We ran r2SCAN+rVV10 on non-crystalline germanium-selenium-sulfur (25 at.% Ge, 70 at.% Se and 5 at.% S) (remark: a learned potential made the glass) and found that its volumetric mass density is 3.960 g/cm3, its Young modulus is 11.950 GPa, its CN_avg is 2.507, its average distance between bonded atoms is 2.364 Å and its formation energy relative to the pure elements is -0.149 eV per atom.
When In5Ge3 in P-3m1 is calculated with PBEsol, the magnetic moment is 0.00 μ_B/atom.
When Ni3Mo8N12 in P-31m is calculated with r2SCAN, the bulk modulus B_0 is 299 GPa.
We ran r2SCAN on LaMgCu in P-62m (remark: metallic, and in good metals electrons carry most of the heat) and found that its electronic thermal conductivity from the Wiedemann–Franz law at 300 K is 8.4 W m⁻¹ K⁻¹, its bulk/shear modulus ratio is 3.19, its v_l is 3.68 km s⁻¹, its transverse sound velocity is 1.73 km s⁻¹, its v_m is 1.95 km s⁻¹, its Debye temperature θ_D is 201 K and its amorphous limit of the lattice thermal conductivity is 0.48 W m⁻¹ K⁻¹.
We ran r2SCAN on Mg4AuZn3 in R-3m and found that its ε_1 at 633 nm is -32 and its imaginary part of the relative permittivity at 633 nm is 11.
We ran PBEsol on Y3NiZn2Al3 in P-62m (+1% uniaxial strain along [0001]) and found that its density of electronic states g(E) within roughly 0.2 eV on either side of the Fermi level is 0.718 states/eV per atom, its strain energy per atom is 0.243 meV/atom and its uniaxial stress σ (positive in tension) is 0.258 GPa.
We ran rVV10 on ZrSe2 (zirconium(IV) selenide) in Cmc21 and found that its highest zone-center phonon frequency of the computed cell is 245.0 cm-1.
When Pm6ZnSi2S14 in P3 is calculated with r2SCAN, the average electron effective mass is 0.84 mₑ.
We ran r2SCAN shifted to the HSE06 gap on Y2SCl4 in C2/c and found that its refractive index along the b axis at 589 nm is 2.07, its real part of the refractive index at 589 nm with the electric field 4° off the a axis is 2.10 and its RI at 589 nm (close to the ab-plane normal) is 2.15.
When YFe2Ga2C in P4/mmm (+3% biaxial strain in the (001) plane) is calculated with HSE06, the softest optical mode frequency at q = 0 (negative if unstable) is 131.0 cm-1.
When Zr5O2N in C2/c is calculated with r2SCAN, the heat of formation is -1.94 eV per atom.
We ran r2SCAN on Ca3MnN3 in Cmcm (at 300 K) and found that its phonon frequency below which 50% of the heat is carried for a grain size of 100 nm is 116 cm-1 and its phonon frequency below which 90% of the heat is carried for a grain size of 100 nm is 239 cm-1.
We ran r2SCAN on Y2Fe3Sn5 in C2/m and found that its heat of formation is -0.17 eV per atom.
We ran MACE-MPA-0 (machine-learned potential) on CaZn3In in I4mm (-1% biaxial strain in the (100) plane) and found that its cell volume per atom is 21.2 Å3/atom.
We ran r2SCAN+rVV10 shifted to the HSE06 gap on La4Te3S4 in C2/m and found that its computed absorption onset relative to the band gap is 0.06 eV, its direct absorption onset at α = 10 μm⁻¹ is 2.54 eV, its absorption coefficient at 589 nm from direct transitions is 0.00 per μm and its ideal solar cell efficiency for a 0.5 μm thick absorber with direct absorption only is 12.5 %.
We ran HSE06 on MgCdSn2As4 in I-4 and found that its computed energy band gap is 0.78 eV.
When the (001) surface of Sr3Cu2Sc2O5S2 in I4/mmm is calculated with r2SCAN, the VBM depth below vacuum is 5.19 eV.
We ran r2SCAN on Ca2Rh5InGa2 in P4/mbm and found that its heat of formation is -0.63 eV per atom.
We ran PBEsol on YTaAl in P4/nmm and found that its cell volume per atom is 22.0 Å3/atom.
We ran r2SCAN on Sc6FeIn2 in P-62m and found that its occupation n_3d per Sc atom is 1.8, its band center ε_3d − E_F of occupied Sc states is -1.23 eV, its occupation n_3d per Fe atom is 6.8, its band center ε_3d − E_F of occupied Fe states is -2.21 eV, its occupation n_5s per In atom is 1.3 and its band center ε_5s − E_F of occupied In states is -5.71 eV.
We ran r2SCAN+rVV10 on amorphous Si62B18H15C5 at 2.402 g/cm³ (remark: a learned potential made the glass; this method failed its lab check; its conductivities tend to be low) and found that its harmonic (Allen-Feldman) thermal conductivity at 100 K is 0.402 W m⁻¹ K⁻¹, its harmonic (Allen-Feldman) thermal conductivity at 150 K is 0.536 W m⁻¹ K⁻¹, its harmonic (Allen-Feldman) thermal conductivity at 200 K is 0.615 W m⁻¹ K⁻¹, its harmonic (Allen-Feldman) thermal conductivity at 250 K is 0.664 W m⁻¹ K⁻¹, its harmonic (Allen-Feldman) thermal conductivity at 400 K is 0.730 W m⁻¹ K⁻¹ and its harmonic (Allen-Feldman) thermal conductivity at 500 K is 0.748 W m⁻¹ K⁻¹.
When Sc2ZrMo2C5 in R3m is calculated with r2SCAN, the cell volume per atom is 11.5 Å3/atom.
We ran r2SCAN on the (11-20) surface of BaInTeO6 in P312 (5.5 Å film) and found that its ⟨d_NN⟩ is 1.981 Å, its distance between the top and bottom atomic planes of the slab is 4.915 Å and its shortest interatomic distance is 1.822 Å.
We ran r2SCAN on Ni15RhAl4 in P4/mmm and found that its density of states at the Fermi level is 0.72 per eV per atom.